Simulation summary

| crystal | symmetry | case | theory | remark | result |
|---|---|---|---|---|---|
| Rb4AuBr2Cl | P2/m | - | TASK | doubtful | electron effective mass m* 1.10 m₀ |
| Nb2CSTe | P3m1 | ultrathin sheet, layer count 1 | SevenNet-l3i5+D3(BJ) (machine-learned potential) | - | cleaving energy 0.65 J/m2 |
| Ba3TeO4Br2 | Amm2 | - | r2SCAN+rVV10 | - | ΔE(VB1–VB2) 0.27 eV |
| Ni3GeSi2 | - | (001) film, about 8 Å thick ({101} on the underlying tetragonal axes), with Co for the outermost Ni | HSE06 | - | calculated E_g 0.00 eV |
| Li2Ni3F8 | C2/m | - | r2SCAN | - | formation energy from the elements -2.50 eV atom⁻¹ |
| Sc2Pt4AlSi | Amm2 | - | r2SCAN | - | compression modulus 176 GPa |
| CaP4O11 | P21/c | - | r2SCAN | - | formation energy relative to the convex hull 0.0 meV atom⁻¹; crystal binding energy relative to isolated atoms 5.41 eV atom⁻¹; calculated density 2.32 g/cc |
| CsRbMg2Cl6 | Fm-3m | - | r2SCAN+D3(BJ)-ATM | - | V/N 25.3 Å³/atom |
| B6As | R-3m | at 600 K | r2SCAN | - | median heat-carrier MFP 160 nm; median v_g (heat carriers) 6.0 km/s; median lifetime of heat-carrying phonons 24 ps |
| K3BeH5 | I4/mcm | - | r2SCAN | - | electron mass m* in the basal (ab) plane 1.5 m₀; effective electron mass in the c direction 0.56 m₀ |
| Mn6Ga2C | P4/mmm | - | r2SCAN | - | interband ε_2 at 3 eV 15; interband ε_2 at 5 eV 11 |
| ordered GeTe0.75S0.25 | P2/c | - | r2SCAN+rVV10 | - | V/N 25.7 Å³/atom |